| formula | theory | remark | result |
|---|---|---|---|
| a-Al₂₄Y₈.₁Hf₆.₆O₆₁.₃ | r2SCAN+rVV10 | a learned potential made the glass | mean Z*_Al 2.81 e; mean Z*_Hf 4.59 e; mean Z*_O -2.09 e; mean Z*_Y 3.71 e |
| a-Si–Al–O–N (19.6 at.% Si, 17.4 at.% Al, 58.6 at.% O and 4.4 at.% N) | r2SCAN+rVV10 | a learned potential made the glass | mean Z*_Al 2.75 e; mean Z*_N -2.01 e; mean Z*_O -1.72 e; mean Z*_Si 3.17 e |
| amorphous Zn53Sn38Ga9 oxide | r2SCAN+rVV10 | a learned potential made the glass | mean Z*_Ga 2.99 e; mean Z*_O -2.06 e; mean Z*_Sn 3.95 e; mean Z*_Zn 2.19 e |
| a-Ta₁₄.₉Hf₈.₁La₄.₇Nb₃.₄O₆₈.₉ | r2SCAN+rVV10 | a learned potential made the glass | mean Z*_Hf 5.17 e; mean Z*_La 4.51 e; mean Z*_Nb 5.70 e; mean Z*_O -2.46 e; mean Z*_Ta 5.88 e |
| a-GeSiTe (atomic ratio Ge:Si:Te = 12:30:58) | r2SCAN+rVV10 | a learned potential made the glass | mean Z*_Ge 1.57 e; mean Z*_Si 1.40 e; mean Z*_Te -1.12 e |
| a-Al–Hf–O–N (19.2 at.% Al, 19.2 at.% Hf, 50.5 at.% O and 11.1 at.% N) | r2SCAN+rVV10 | a learned potential made the glass | mean Z*_Al 2.88 e; mean Z*_Hf 4.68 e; mean Z*_N -2.72 e; mean Z*_O -2.27 e |
| a-Si₁₅.₉B₁₃.₂Ca₉.₇O₆₁.₂ | r2SCAN+rVV10 | a learned potential made the glass | mean Z*_B 2.16 e; mean Z*_Ca 2.35 e; mean Z*_O -1.65 e; mean Z*_Si 3.15 e |
| a-Si₁₇.₆La₇.₄Ti₆.₇Al₃.₅O₆₄.₉ | r2SCAN+rVV10 | a learned potential made the glass | mean Z*_Al 2.84 e; mean Z*_La 4.05 e; mean Z*_O -1.95 e; mean Z*_Si 3.39 e; mean Z*_Ti 4.16 e |
| a-Al₂₀.₈B₁₀Si₇.₇O₆₁.₅ | r2SCAN+rVV10 | a learned potential made the glass | mean Z*_Al 2.76 e; mean Z*_B 2.17 e; mean Z*_O -1.68 e; mean Z*_Si 3.20 e |
| a-Si–Ba–O–N (36.1 at.% Si, 4 at.% Ba, 26.9 at.% O and 32.9 at.% N) | r2SCAN+rVV10 | a learned potential made the glass | mean Z*_Ba 2.70 e; mean Z*_N -2.25 e; mean Z*_O -1.91 e; mean Z*_Si 3.18 e |
| a-Sn₂₂Si₈.₅In₃.₄O₆₆.₁ | r2SCAN+rVV10 | a learned potential made the glass | mean Z*_In 3.35 e; mean Z*_O -1.96 e; mean Z*_Si 3.40 e; mean Z*_Sn 4.05 e |
| a-Si–B–O–N (29.8 at.% Si, 7.9 at.% B, 44.3 at.% O and 18.1 at.% N) | r2SCAN+rVV10 | a learned potential made the glass | mean Z*_B 2.06 e; mean Z*_N -1.98 e; mean Z*_O -1.72 e; mean Z*_Si 3.23 e |
| a-Si₂₃La₁₂.₄O₆₄.₆ | r2SCAN+rVV10 | a learned potential made the glass | mean Z*_La 3.96 e; mean Z*_O -1.92 e; mean Z*_Si 3.27 e |
| a-In₂₀.₈Sn₉.₃Zn₅.₄Si₃.₁O₆₁.₄ | r2SCAN+rVV10 | a learned potential made the glass | mean Z*_In 3.27 e; mean Z*_O -2.07 e; mean Z*_Si 3.31 e; mean Z*_Sn 3.98 e; mean Z*_Zn 2.16 e |
| a-Zr–Y–Hf–O–N (24.8 at.% Zr, 7.4 at.% Y, 3.2 at.% Hf, 59.4 at.% O and 5.2 at.% N) | r2SCAN+rVV10 | a learned potential made the glass | mean Z*_Hf 5.02 e; mean Z*_N -3.21 e; mean Z*_O -2.59 e; mean Z*_Y 3.92 e; mean Z*_Zr 5.06 e |
| a-Hf₂₁.₃Ba₁₅.₁La₂.₃O₆₁.₂ | r2SCAN+rVV10 | a learned potential made the glass | mean Z*_Ba 2.75 e; mean Z*_Hf 4.53 e; mean Z*_La 4.00 e; mean Z*_O -2.41 e |
| a-Si–Al–O–N (30.1 at.% Si, 10 at.% Al, 29.4 at.% O and 30.6 at.% N) | r2SCAN+rVV10 | a learned potential made the glass | mean Z*_Al 2.76 e; mean Z*_N -2.23 e; mean Z*_O -1.91 e; mean Z*_Si 3.22 e |
| a-Ba₁₄.₉Zr₁₂.₉La₁₂.₅O₅₉.₆ | r2SCAN+rVV10 | a learned potential made the glass | mean Z*_Ba 2.74 e; mean Z*_La 4.00 e; mean Z*_O -2.52 e; mean Z*_Zr 4.57 e |
| a-Hf₁₆.₃Ti₁₀.₁Lu₈.₃O₆₅.₃ | r2SCAN+rVV10 | a learned potential made the glass | mean Z*_Hf 5.10 e; mean Z*_Lu 3.83 e; mean Z*_O -2.51 e; mean Z*_Ti 4.82 e |
| a-SiN:H (40 at.% Si, 55 at.% N and 5 at.% H, 2.577 g/cm3) | r2SCAN+rVV10 | a learned potential made the glass; the glass is under strong stress | mean Z*_H 0.33 e; mean Z*_N -2.38 e; mean Z*_Si 3.21 e |
| amorphous Si60La24Al16 oxide | r2SCAN+rVV10 | a learned potential made the glass | mean Z*_Al 2.74 e; mean Z*_La 3.88 e; mean Z*_O -1.84 e; mean Z*_Si 3.22 e |
| a-Hf–Y–O–N (19.8 at.% Hf, 17.5 at.% Y, 56.4 at.% O and 6.3 at.% N) | r2SCAN+rVV10 | a learned potential made the glass | mean Z*_Hf 4.78 e; mean Z*_N -3.07 e; mean Z*_O -2.52 e; mean Z*_Y 3.83 e |
| a-Al–Si–Y–O–N (32.3 at.% Al, 6.9 at.% Si, 3.9 at.% Y, 34.7 at.% O and 22.2 at.% N) | r2SCAN+rVV10 | a learned potential made the glass | mean Z*_Al 2.70 e; mean Z*_N -2.33 e; mean Z*_O -2.02 e; mean Z*_Si 3.05 e; mean Z*_Y 3.66 e |
| a-GeTeSe (atomic ratio Ge:Te:Se = 8:20:72) | r2SCAN+rVV10 | a learned potential made the glass | mean Z*_Ge 2.49 e; mean Z*_Se -0.53 e; mean Z*_Te 0.92 e |
| a-Al₂₈.₆Te₉.₅O₆₁.₉ | r2SCAN+rVV10 | a learned potential made the glass | mean Z*_Al 2.88 e; mean Z*_O -1.92 e; mean Z*_Te 3.84 e |
| a-Si–Al–O–N (31.4 at.% Si, 8.9 at.% Al, 26.9 at.% O and 32.8 at.% N) | r2SCAN+rVV10 | a learned potential made the glass | mean Z*_Al 2.77 e; mean Z*_N -2.26 e; mean Z*_O -1.91 e; mean Z*_Si 3.22 e |
| amorphous La69Zr31 oxide | r2SCAN+rVV10 | a learned potential made the glass | mean Z*_La 4.13 e; mean Z*_O -2.63 e; mean Z*_Zr 4.84 e |
| amorphous Si69Mg31 oxide | r2SCAN+rVV10 | a learned potential made the glass | mean Z*_Mg 2.03 e; mean Z*_O -1.64 e; mean Z*_Si 3.12 e |
| amorphous Ge72La5Te23 oxide | r2SCAN+rVV10 | a learned potential made the glass | mean Z*_Ge 3.52 e; mean Z*_La 4.16 e; mean Z*_O -1.85 e; mean Z*_Te 3.88 e |
| a-AsS (atomic ratio As:S = 38:62) | r2SCAN+rVV10 | a learned potential made the glass | mean Z*_As 1.94 e; mean Z*_S -1.19 e |
| a-B₂₂.₁La₁₄.₆Si₂.₈O₆₀.₆ | r2SCAN+rVV10 | a learned potential made the glass | mean Z*_B 2.22 e; mean Z*_La 4.01 e; mean Z*_O -1.92 e; mean Z*_Si 3.18 e |
| a-Hf–Zr–O–N (24.3 at.% Hf, 13.1 at.% Zr, 38.2 at.% O and 24.4 at.% N) | r2SCAN+rVV10 | a learned potential made the glass | mean Z*_Hf 4.91 e; mean Z*_N -3.36 e; mean Z*_O -2.71 e; mean Z*_Zr 5.04 e |